Simulation summary

YCoZn4 (space group F-43m) by PBEsol -> hole eff. mass (directional harmonic avg.) 0.178 m_e, median optical excitation energy 1.710 eV
MgTiO₃ (space group Cmcm, orthorhombic), constrained to the MgSiO₃ lattice by r2SCAN -> calculated direct band gap 2.228 eV [observed: unstrained MgTiO3 (geikielite, R-3): band gap = 3.7 eV]
Zr₂Cu/β-Ga₂O₃(2̄01) by r2SCAN -> energy per unit interface area -4.34 J/m²
Rh₃IrAl₄ (space group P4/mmm, tetragonal), ε_biax = +2% in the (110) plane by r2SCAN -> DOS within ~0.2 eV of E_F 0.308 states/eV per atom, energy relative to the unstrained structure 12.90 meV/atom, mean biaxial stress (tension positive) 7.411 GPa
YVNi2Sn2 (space group R3m) by PBEsol -> volume 18 Å³/atom
ScNiZn4 (space group C2/m) by r2SCAN -> ρλ figure of merit along the worst transport axis 17.7 ×10⁻¹⁶ Ω m²
MoRu5Si4 (space group P4/mmm) by PBEsol (remark: without LO-TO splitting) -> highest optical phonon frequency at Γ 465 cm⁻¹
amorphous Hf₀.₆₅Ta₀.₂₅Zr₀.₁O₂.₁₂₅ by r²SCAN+rVV10 (remark: a learned potential made the glass) -> density ρ 8.80 g/cm3
ZrPt2S2Te4 (space group P3m1), at 1.5 GPa by rVV10 (remark: without LO-TO splitting) -> highest optical phonon frequency at Γ 280 cm⁻¹
CaSb4Te7 (space group P-3m1) by r²SCAN+rVV10 -> density ρ 5.98 g/cm3, formation energy ΔE_cp relative to the most competing phases 21 meV/atom, cohesion energy 2.98 eV/atom
Cc Ga2Se3(010) on F-43m SiC(110) by r²SCAN+rVV10 -> separation work 1.33 J/m², minimum interfacial distance 1.98 Å, potential step due to the interface dipole -0.844 eV
UPd₅Al₂ (space group I4/mmm, tetragonal) by r2SCAN -> bulk modulus K 149 GPa